DFT results

Task: estimate the DFT (r2SCAN) result for MgNi11 in C2/m.
Answer: average net Bader charge per Mg atom 1.59 e and average net Bader charge per Ni atom -0.14 e

Task: estimate the HSE06 + SOC result for positive charge carriers (holes) in Li5 Nb1 O5 in C2/c, #15.
Answer: thermoelectric power at 600 K and a carrier density of 1e+18 cm⁻³ 827 μV/K, thermoelectric power at 600 K and a carrier density of 1e+19 cm⁻³ 628 μV/K, thermoelectric power at 600 K and a carrier density of 1e+20 cm⁻³ 430 μV/K and thermoelectric power at 600 K and a carrier density of 1e+21 cm⁻³ 233 μV/K

Q: What does SevenNet-0 (machine-learned potential) give for sodium lanthanum titanate in C2/m, #12 (remark: without LO-TO splitting)?
A: The highest phonon wavenumber at q = 0 (without LO–TO splitting) is 825 cm⁻¹.

Task: estimate the DFT (r2SCAN) result for Ca3Pd4Ge4 in Immm.
Answer: 4d-projected electron count per Pd site in the occupied bands 9.4, Pd 4d-band center vs. EF (occupied states) -3.49 eV, 4s-projected electron count per Ge site in the occupied bands 1.5, Ge 4s-band center vs. EF (occupied states) -8.82 eV, 4p-projected electron count per Ge site in the occupied bands 3.2 and Ge 4p-band center vs. EF (occupied states) -2.88 eV

Q: What does DFT (r2SCAN) give for B2 Ba1 C2 in I4/mcm, #140?
A: The valence-band separation Ev1 − Ev2 is 0.15 eV.

Task: estimate the DFT (r2SCAN) result for a chlorine–nitrogen defect pair (Cl_{Te}–N_{Te}) in zinc telluride in F-43m, #216 (remark: the host may rearrange around Cl_Te–N_Te(-2)).
Answer: charge-state transition level (0/2-) referenced to the VBM 1.70 eV

Task: estimate the r2SCAN+rVV10 result for tetragonal Ti5Te4(100)/orthorhombic Ca2SiO4(010) (remark: this method failed a lab check: work of separation).
Answer: work of separation W_sep 0.665 J/m^2

Task: estimate the DFT (LDA) result for Cr1 Ga1 Ru2 in Fm-3m, #225.
Answer: average volume per atom 13 Å³ per atom

Task: estimate the DFT (r2SCAN) result for Cs3AlF6 in R-3.
Answer: CBM effective mass 0.45 mₑ

Task: estimate the DFT (r2SCAN) result for Ir1 Ni1 Ti1 in P63/mmc, #194.
Answer: energy below which phonons contribute half of the electrical resistivity at 77 K 17 meV

Task: estimate the r2SCAN+U result for Mg14 Ni1 O16 V1 in P4/mmm, #123.
Answer: specific heat at constant volume at 298 K 0.838 J g⁻¹ K⁻¹

Q: What does hybrid DFT (HSE06) give for Ba2 O6 Rh1 Ru1 in C2/m, #12?
A: The theoretical energy band gap is 1.5 eV.

Q: What does r2SCAN+U give for Ca1 Co1 La2 O6 in P-1, #2?
A: The G is 51.6 GPa, the Young's modulus is 138 GPa, the negative ratio of transverse to axial strain is 0.34, the ρ is 6.13 g/cm^3, the modulus of hydrostatic compression is 140 GPa and the universal anisotropy factor AU is 1.6.

Task: estimate the HSE06 + SOC result for Cd1 Li2 Sn1 in F-43m, #216.
Answer: intrinsic electron or hole concentration at 300 K 7.9e+19 per cm³, intrinsic electron or hole concentration at 600 K 1.1e+20 per cm³ and intrinsic electron or hole concentration at 900 K 1.5e+20 per cm³

Task: estimate the DFT (r2SCAN) result for In6 La1 Sr1 in P4/mmm, #123.
Answer: zz component of the Sr electric-field-gradient tensor in its principal axis system 0.19 ×10²¹ V/m², EFG asymmetry parameter η at the Sr site 0.00, magnitude of the Sr quadrupole coupling constant 1.39 MHz, highest-frequency Sr NQR line 0.231 MHz, zz component of the La electric-field-gradient tensor in its principal axis system -0.74 ×10²¹ V/m² and EFG asymmetry parameter η at the La site 0.00

Task: estimate the r2SCAN + SOC result for Ag6 Cr1 O8 Si1 in I41/amd, #141 (remark: The undoped crystal's own electrons and holes change the coefficient by 10 μV/K or more up to 10²⁰ per cm³ at 300 K, up to 10²⁰ at 600 K and up to 10²¹ at 900 K, and the second set's often at heavier doping and lower temperature too. Those values, of which some even have their sign reversed, hang on the gap, and on giving electrons and holes the same relaxation time. r2SCAN can close a real gap. HSE06 gives these bands a gap of 0.68 eV).
Answer: Seebeck coefficient at zero doping and 300 K with 1/τ(E) ∝ DOS(E) -106 μV/K, Seebeck coefficient at zero doping and 600 K with 1/τ(E) ∝ DOS(E) -97 μV/K and Seebeck coefficient at zero doping and 900 K with 1/τ(E) ∝ DOS(E) -96 μV/K

Q: What does DFT (r2SCAN) give for Ca2 Ga1 Pt2(11-1) surface in C2/c, #15 (CaGa termination above Pt)?
A: The change in distance of the outermost Ca atoms from the slab midplane on relaxation is -0.07 angstrom and the change in distance of the outermost Ga atoms from the slab midplane on relaxation is -0.15 angstrom.

Task: estimate the r2SCAN+rVV10 result for cubic ZnAl2S4(111)/trigonal HfS2(0001).
Answer: work of separation W_sep 0.529 J/m^2, shortest film–substrate distance 2.58 angstrom and interface dipole barrier 0.451 eV

Task: estimate the r2SCAN+rVV10 result for Cl2 O6 Te2 Zn3 in C2/m, #12.
Answer: exfoliation energy 15.9 meV/Å^2, E_exfol/atom 37 meV/atom and ionisation energy I of the free-standing layer 6.05 eV

Task: estimate the DFT (r2SCAN) result for Hf4InN in P2/m.
Answer: average volume per atom 19 Å³ per atom

Q: What does DFT (r2SCAN) give for Co1 Ge2 Y1 Zn1 in Pmma, #51?
A: The average volume per atom is 17 Å³ per atom.

Q: What does DFT (PBEsol) give for Na2 Se4 Si1 Zn1 in I-42m, #121?
A: The lowest q = 0 optical phonon frequency ν_opt (minus sign if imaginary) is 75.31 cm⁻¹, the orientationally averaged electronic relative permittivity εr,∞ is 6.440, the mean long-wavelength refractive index is 2.538 and the birefringence (ne − no) is 0.337.

Task: estimate the r2SCAN shifted to the HSE06 gap result for F6 Ga1 Hg1 Li1 in P-31c, #163.
Answer: optical absorption edge at 1 μm⁻¹ (direct transitions only) 5.45 eV, theoretical absorption onset relative to the band gap 0.70 eV, optical absorption edge at 10 μm⁻¹ (direct transitions only) 6.25 eV, optical absorption coefficient for vertical transitions at a wavelength of 589 nm 0.00 per μm and ideal solar cell efficiency η (thickness L = 0.5 μm, direct absorption) 0.0 %

Task: estimate the MEAM (force field) result for Cr1 Fe1 Ni8 in P4/m, #83 (1/1 superlattice).
Answer: bulk modulus B 184 GPa